{"formula": "monolayer PbO stacked on monolayer SbI3", "xc": "r2SCAN+rVV10 with HSE06 band edges", "electron barrier from the lower sheet into the upper [eV]": 2.12}